Calculated properties

compound  symmetry  method  energy separation between the two highest valence bands [eV]
Ag5 S6 Sr2 Y1  C2/m  r²SCAN  0.11
Ba6 Nb10 O51 Si8 Ti2  P1  r²SCAN  0.00
C16H10F2N2  P21/c  r2SCAN+rVV10  0.00
C4H7NO4  C2/c  r2SCAN+rVV10  0.04